Calculated properties

r²SCAN gives K₃Sr₂NpO₆ (C2/m) a formation energy of -2.67 eV per atom.

r2SCAN+rVV10 shifted to the HSE06 gap predicts that LiCrGeS3 (P21/m) has a n_∞ of 2.94, an ion-clamped dielectric constant of 8.65, a refractive index n (λ = 589 nm) of 3.24, a long-wavelength Δn of 0.369, a 589 nm birefringence of 0.872 and a direct optical absorption onset E_onset at 1 μm⁻¹ of 1.79 eV.